TiMn2 (P63/mmc) was studied in DFT-r2SCAN, where its partial DOS of Ti 3d states at E_F per eV and Ti atom equals 0.61 and its partial DOS of Mn 3d states at E_F per eV and Mn atom equals 0.37.